DFT results

| Crystal | Space group | Functional | Result |
|---|---|---|---|
| rhombohedral Rb4LaNd3Se8 (rubidium lanthanum neodymium selenide) | R-3m, No. 166 | r²SCAN+rVV10 | d_NN(Nd–Se) 2.98 angstrom; d_NN(La–Se) 3.01 angstrom; d_NN(Rb–Se) 3.42 angstrom |
| O1-NiO2 | P-3m1 | r²SCAN+U+rVV10 | d_NN(Ni–O) 1.86 angstrom |
| triclinic C12H8F12I2N2 | P-1, No. 2 | r²SCAN+rVV10 | d_NN(C–H) 1.09 angstrom; d_NN(C–N) 1.15 angstrom; d_NN(C–F) 1.34 angstrom; d_NN(C–I) 2.17 angstrom |
| monoclinic Y-Mg-Rh compound Y2MgRh2 | C2/c, No. 15 | DFT-r2SCAN | d_NN(Mg–Rh) 2.64 angstrom; d_NN(Y–Rh) 2.90 angstrom |
| triclinic C5H4CdN10 | P-1, No. 2 | r²SCAN+rVV10 | d_NN(C–H) 1.08 angstrom; d_NN(N–N) 1.14 angstrom; d_NN(C–N) 1.33 angstrom; d_NN(Cd–N) 2.29 angstrom |
| triclinic Mg-Pd-Pt compound Mg4Pd7Pt | P-1, No. 2 | DFT-r2SCAN | d_NN(Mg–Pd) 2.62 angstrom; d_NN(Mg–Pt) 2.74 angstrom |
| GdHICl | P-3m1 | r²SCAN+rVV10 | d_NN(Gd–H) 2.26 angstrom; d_NN(Gd–Cl) 2.82 angstrom; d_NN(H–I) 3.10 angstrom |
| Dy2Hf2Mo7O28 | C2/c | DFT-r2SCAN | d_NN(Mo–O) 1.73 angstrom; d_NN(Hf–O) 2.03 angstrom; d_NN(Dy–O) 2.26 angstrom |
| Cu2Cd3Cl8 | C2/m | r²SCAN+rVV10 | d_NN(Cu–Cl) 2.25 angstrom; d_NN(Cd–Cl) 2.62 angstrom |
| HfCo6Ga6 | Immm | DFT-r2SCAN | d_NN(Co–Co) 2.44 angstrom; d_NN(Co–Ga) 2.48 angstrom; d_NN(Hf–Ga) 2.82 angstrom |
| calcite-type InBO3 | - | DFT-r2SCAN | d_NN(B–O) 1.38 angstrom; d_NN(In–O) 2.17 angstrom |
| hexagonal Sc-Au-Ga compound Sc3Au2Ga3 | P-62m, No. 189 | DFT-r2SCAN | d_NN(Sc–Au) 2.79 angstrom; d_NN(Au–Ga) 2.81 angstrom |
| orthorhombic IrGe (iridium germanide) | Pnma, No. 62 | DFT-r2SCAN | d_NN(Ir–Ge) 2.48 angstrom |
| orthorhombic Rb2Pu2O7 (rubidium plutonium oxide) | Imma, No. 74 | DFT-r2SCAN | d_NN(Pu–O) 1.82 angstrom; d_NN(Rb–O) 2.76 angstrom |
| monoclinic Zr-Ga-Al compound ZrGa2Al3 | C2/c, No. 15 | DFT-r2SCAN | d_NN(Ga–Al) 2.59 angstrom; d_NN(Zr–Al) 2.81 angstrom |
| rhombohedral YZrSb2 (yttrium zirconium antimonide) | R-3m, No. 166 | r²SCAN+rVV10 | d_NN(Zr–Sb) 2.94 angstrom; d_NN(Y–Sb) 3.05 angstrom |
| tetragonal Hf2InSb3 (hafnium indium antimonide) | P-4m2, No. 115 | DFT-r2SCAN | d_NN(In–Sb) 2.84 angstrom; d_NN(Hf–Sb) 3.02 angstrom |
| CeRu4B4 | I41/acd | DFT-r2SCAN | d_NN(B–B) 1.79 angstrom; d_NN(Ru–B) 2.12 angstrom; d_NN(Ce–Ru) 2.91 angstrom |
| rhombohedral Sr3ErRhO6 (strontium erbium rhodium oxide) | R-3c, No. 167 | DFT-r2SCAN | d_NN(Rh–O) 2.08 angstrom; d_NN(Er–O) 2.25 angstrom; d_NN(Sr–O) 2.51 angstrom |
| monoclinic Ti-V-Zn compound TiVZn | P2_1/m, No. 11 | DFT-r2SCAN | d_NN(V–V) 2.53 angstrom; d_NN(Zn–Zn) 2.55 angstrom; d_NN(Ti–V) 2.65 angstrom |
| KNa3Pa2S6 | C2/m | DFT-r2SCAN | d_NN(Pa–S) 2.59 angstrom; d_NN(Na–S) 2.84 angstrom; d_NN(K–S) 3.07 angstrom |
| tetragonal Th2OsPt3Si4 (thorium osmium platinum silicide) | P-4m2, No. 115 | DFT-r2SCAN | d_NN(Pt–Si) 2.43 angstrom; d_NN(Os–Si) 2.47 angstrom; d_NN(Th–Si) 3.19 angstrom |
| monoclinic Fe-Rh-Ir-Pt compound FeRh4IrPt2 | P2/m, No. 10 | DFT-r2SCAN | d_NN(Fe–Rh) 2.62 angstrom; d_NN(Rh–Ir) 2.64 angstrom; d_NN(Pt–Pt) 2.70 angstrom |
| monoclinic BaCaFeF7 (barium calcium iron fluoride) | P2/c, No. 13 | r²SCAN+U | d_NN(Fe–F) 1.87 angstrom; d_NN(Ca–F) 2.24 angstrom; d_NN(Ba–F) 2.59 angstrom |
| C2H8Co3O10S2 | P21/c | r²SCAN+rVV10 | d_NN(H–O) 0.97 angstrom; d_NN(H–C) 1.09 angstrom; d_NN(O–S) 1.46 angstrom; d_NN(Co–O) 2.00 angstrom |
| tetragonal Fe-Au compound FeAu4 | I4/m, No. 87 | DFT-r2SCAN | d_NN(Au–Au) 2.82 angstrom; d_NN(Fe–Au) 2.83 angstrom |
| SrYCuSe2S | Cmcm | DFT-r2SCAN | d_NN(Cu–S) 2.39 angstrom; d_NN(Cu–Se) 2.45 angstrom; d_NN(Y–S) 2.75 angstrom; d_NN(Sr–S) 3.03 angstrom |
| triclinic BaNiScS3 (barium nickel scandium sulfide) | P-1, No. 2 | DFT-r2SCAN | d_NN(Ni–S) 2.29 angstrom; d_NN(Sc–S) 2.55 angstrom; d_NN(Ba–S) 3.13 angstrom |
| Cs2LiUCl6 | Fm-3m | r²SCAN+U | d_NN(Li–Cl) 2.60 angstrom; d_NN(U–Cl) 2.75 angstrom; d_NN(Cs–Cl) 3.78 angstrom |
| Bi5CuS8 | C2 | DFT-r2SCAN | d_NN(Cu–S) 2.33 angstrom; d_NN(Bi–S) 2.58 angstrom |
| monoclinic Ba2Ru2Si2C | C2/m, No. 12 | DFT-r2SCAN | d_NN(Ru–C) 1.87 angstrom; d_NN(Ru–Si) 2.38 angstrom; d_NN(Ba–C) 3.03 angstrom |
| orthorhombic ScCrTe4 (scandium chromium telluride) | Imma, No. 74 | r²SCAN+rVV10 | d_NN(Cr–Te) 2.74 angstrom; d_NN(Sc–Te) 2.85 angstrom |